Simulation summary

We ran r²SCAN on Ti<sub>6</sub>RuSi<sub>2</sub> (P-62m) and found that its resistivity times mean free path along worst axis is 29.4 ×10⁻¹⁶ Ω m².

When Sn3Ge2S10 (P-3m1) (-2.4% biaxial strain in the (0001) plane, other dimensions held) is calculated with rVV10, the lowest optical phonon at the zone centre (negative if imaginary) is 18.00 cm⁻¹.